Simulation summary

Compound	Space group	Method	Lowest zone-center optical phonon frequency (negative if imaginary) [cm⁻¹]	Directionally averaged linear coefficient of thermal expansion (CTE) at 300 K [10⁻⁶/K]	Thermodynamic Grüneisen parameter γ_th at 300 K	C_p(300 K) [J/(mol K)]	Entropy at 298.15 K [J/(mol K)]
LiAlTe2	I-42d	PBEsol	45.38	8.923	0.624	91.36	142.48